DFT-r2SCAN predicts that GaAu₄Hf (space group No. 65) has a field gradient Vzz (Hf) of -18.1 ×10²¹ V/m², a quadrupole coupling size (Hf) of 1473 MHz, a highest NQR line (Hf) of 315 MHz, a field gradient Vzz (Ga) of -1.24 ×10²¹ V/m² and a field gradient's asymmetry (Ga) of 0.60.
DFT-r2SCAN gives InIr₃Ba₃ (space group No. 63) a field gradient Vzz (In) of 21.9 ×10²¹ V/m², a field gradient's asymmetry (In) of 0.54, a quadrupole coupling size (In) of 409 MHz and a highest NQR line (In) of 66.5 MHz.
r²SCAN+rVV10 gives HfCuRbTeS₂ (space group No. 63) a field gradient Vzz (Rb) of -3.54 ×10²¹ V/m², a field gradient's asymmetry (Rb) of 0.39, a quadrupole coupling size (Rb) of 11.4 MHz, a highest NQR line (Rb) of 5.85 MHz, a field gradient Vzz (Cu) of 1.80 ×10²¹ V/m² and a field gradient's asymmetry (Cu) of 0.18.
DFT-r2SCAN gives BePt₄Pa₂Si₃ (space group No. 115) a field gradient Vzz (Be) of -0.25 ×10²¹ V/m², a field gradient's asymmetry (Be) of 0.00, a quadrupole coupling size (Be) of 0.316 MHz and a highest NQR line (Be) of 0.158 MHz.
DFT-r2SCAN predicts that GaZnSr₂ (space group No. 11) has a field gradient Vzz (Zn) of -7.77 ×10²¹ V/m², a field gradient's asymmetry (Zn) of 0.96, a quadrupole coupling size (Zn) of 22.9 MHz, a highest NQR line (Zn) of 6.10 MHz, a field gradient Vzz (Ga) of 4.04 ×10²¹ V/m² and a field gradient's asymmetry (Ga) of 0.98.
DFT-r2SCAN gives Rh₂Sc₇Se₂ (space group No. 44) a field gradient Vzz (Rh) of 13.7 ×10²¹ V/m² and a field gradient's asymmetry (Rh) of 0.92.
r²SCAN+U predicts that Ni₂CsF₆ (space group No. 227) has a field gradient Vzz (Ni) of -0.19 ×10²¹ V/m², a field gradient's asymmetry (Ni) of 0.02, a quadrupole coupling size (Ni) of 0.748 MHz, a highest NQR line (Ni) of 0.374 MHz and a field gradient Vzz (F) of 15.1 ×10²¹ V/m².
DFT-r2SCAN gives SnAg₂LaSi (space group No. 107) a field gradient Vzz (La) of 3.85 ×10²¹ V/m², a field gradient's asymmetry (La) of 0.00, a quadrupole coupling size (La) of 19.2 MHz, a highest NQR line (La) of 4.11 MHz, a field gradient Vzz (Ag) of 3.53 ×10²¹ V/m² and a field gradient's asymmetry (Ag) of 0.88.
r²SCAN+rVV10 gives C₄H₆NO₅Rh (space group No. 14) a field gradient Vzz (N) of 7.64 ×10²¹ V/m², a field gradient's asymmetry (N) of 0.79, a quadrupole coupling size (N) of 3.78 MHz, a highest NQR line (N) of 3.58 MHz, a field gradient Vzz (Rh) of 8.02 ×10²¹ V/m² and a field gradient's asymmetry (Rh) of 0.45.
r²SCAN+U predicts that CrInBi₂O₆ (space group No. 14) has a field gradient Vzz (Bi) of -12.0 ×10²¹ V/m², a field gradient's asymmetry (Bi) of 0.70, a quadrupole coupling size (Bi) of 122 MHz, a highest NQR line (Bi) of 19.6 MHz, a field gradient Vzz (In) of -2.63 ×10²¹ V/m² and a field gradient's asymmetry (In) of 0.88.
DFT-r2SCAN gives YLaGe (space group No. 139) a field gradient Vzz (Ge) of -2.11 ×10²¹ V/m², a field gradient's asymmetry (Ge) of 0.00, a quadrupole coupling size (Ge) of 10.0 MHz and a highest NQR line (Ge) of 1.67 MHz.
DFT-r2SCAN gives AgLi₃Se₂ (space group No. 72) a field gradient Vzz (Ag) of -19.9 ×10²¹ V/m², a field gradient's asymmetry (Ag) of 0.21, a field gradient Vzz (Se) of 13.0 ×10²¹ V/m² and a field gradient's asymmetry (Se) of 0.15.
r²SCAN+rVV10 predicts that ThSrTl₂Cl₈ (space group No. 47) has a field gradient Vzz (Tl) of 6.08 ×10²¹ V/m², a field gradient's asymmetry (Tl) of 0.56, a field gradient Vzz (Sr) of -3.72 ×10²¹ V/m², a field gradient's asymmetry (Sr) of 0.77, a quadrupole coupling size (Sr) of 27.4 MHz and a highest NQR line (Sr) of 4.34 MHz.
DFT-r2SCAN gives Ti3InO (space group Pm-3m) a field gradient Vzz (Ti) of -2.23 ×10²¹ V/m², a field gradient's asymmetry (Ti) of 0.00, a quadrupole coupling size (Ti) of 13.3 MHz, a highest NQR line (Ti) of 2.86 MHz, a field gradient Vzz (In) of 0.00 ×10²¹ V/m² and a field gradient Vzz (O) of 0.00 ×10²¹ V/m².
DFT-r2SCAN gives In₈PtMg₂ (space group No. 123) a field gradient Vzz (Mg) of 0.50 ×10²¹ V/m², a field gradient's asymmetry (Mg) of 0.00, a quadrupole coupling size (Mg) of 2.38 MHz and a highest NQR line (Mg) of 0.715 MHz.
r²SCAN+U+rVV10 gives C₈H₁₃BaCoNO₁₀ (space group No. 2) a field gradient Vzz (Ba) of 6.81 ×10²¹ V/m², a field gradient's asymmetry (Ba) of 0.37, a quadrupole coupling size (Ba) of 38.9 MHz, a highest NQR line (Ba) of 19.9 MHz, a field gradient Vzz (Co) of -7.60 ×10²¹ V/m² and a field gradient's asymmetry (Co) of 0.13.